We ran r2SCAN+U on La$_2$FePdO$_6$ (C2/m, No. 12) and found that its effective mass of holes at 6° to the bc-plane normal is 0.44 m₀, its hole effective mass m$_h$* at 6° from [001] is 2.5 m₀ and its m*$_h$,b is 2.9 m₀.